Simulation summary

- YNi2Al3 in P6/mmm: r²SCAN elastic constant (C11) 215 GPa, elastic constant (C12) 75.4 GPa, elastic constant (C13) 68.2 GPa, elastic constant (C33) 258 GPa, elastic constant (C44) 83.1 GPa
- Fe9Rh7 in Pm-3m: r²SCAN elastic constant (C11) 302 GPa, elastic constant (C12) 164 GPa, elastic constant (C44) 120 GPa
- GaAlS3 in Cc: r²SCAN elastic constant (C46) -2.3 GPa
- Ba4LaPt3O12 in C2/m: r²SCAN elastic constant (C46) 6.5 GPa
- Sr2NiSi3 in Fmmm: r²SCAN elastic constant (C11) 167 GPa, elastic constant (C12) 25.9 GPa, elastic constant (C13) 46.1 GPa, elastic constant (C22) 114 GPa, elastic constant (C23) 25.7 GPa, elastic constant (C33) 169 GPa
- TiRhPdPt in Pmmm: r²SCAN elastic constant (C11) 346 GPa, elastic constant (C12) 180 GPa, elastic constant (C13) 184 GPa, elastic constant (C22) 345 GPa, elastic constant (C23) 185 GPa, elastic constant (C33) 346 GPa
- Y3ScPd12 in P4/mmm: r²SCAN elastic constant (C11) 196 GPa, elastic constant (C12) 117 GPa, elastic constant (C13) 113 GPa, elastic constant (C33) 198 GPa, elastic constant (C44) 74.1 GPa, elastic constant (C66) 73.6 GPa
- Pb2Cu(BO3)2 in P2_1/c: r²SCAN elastic constant (C11) 114 GPa, elastic constant (C12) 66.7 GPa, elastic constant (C13) 40.2 GPa, elastic constant (C22) 101 GPa, elastic constant (C23) 32.4 GPa, elastic constant (C33) 76.5 GPa
- Ca2Pt3 in Cmce: r²SCAN elastic constant (C11) 203 GPa, elastic constant (C12) 67.9 GPa, elastic constant (C13) 80.9 GPa, elastic constant (C22) 121 GPa, elastic constant (C23) 85.1 GPa, elastic constant (C33) 137 GPa
- Mn4FeAl5 in P4/mmm: r²SCAN elastic constant (C11) 235 GPa, elastic constant (C12) 27.1 GPa, elastic constant (C13) 79.9 GPa, elastic constant (C33) 119 GPa, elastic constant (C44) 112 GPa, elastic constant (C66) 59.2 GPa
- beta-LiGaO2: r²SCAN elastic constant (C11) 181 GPa, elastic constant (C12) 72.8 GPa, elastic constant (C13) 56.2 GPa, elastic constant (C22) 148 GPa, elastic constant (C23) 55.1 GPa, elastic constant (C33) 163 GPa
- LaPd5P2 in Immm: r²SCAN (remark: elastically unstable) elastic constant (C11) 183 GPa, elastic constant (C12) 87.3 GPa, elastic constant (C13) 102 GPa, elastic constant (C22) 281 GPa, elastic constant (C23) 119 GPa, elastic constant (C33) 212 GPa
- C7H6BFO2 in P-1: r²SCAN+rVV10 elastic constant (C24) 0.5 GPa, elastic constant (C25) -0.6 GPa, elastic constant (C26) 5.5 GPa, elastic constant (C34) 4.6 GPa, elastic constant (C35) -7.9 GPa, elastic constant (C36) -3.4 GPa
- Fe2AlSi in Pm-3m: r²SCAN elastic constant (C11) 388 GPa, elastic constant (C12) 158 GPa, elastic constant (C44) 161 GPa
- ScTiAl6 in P4/mmm: r²SCAN elastic constant (C11) 204 GPa, elastic constant (C12) 54.0 GPa, elastic constant (C13) 54.3 GPa, elastic constant (C33) 203 GPa, elastic constant (C44) 79.8 GPa, elastic constant (C66) 78.7 GPa
- C26H36N2O2 in P-1: r²SCAN+rVV10 elastic constant (C45) -4.0 GPa, elastic constant (C46) 1.8 GPa, elastic constant (C56) -0.5 GPa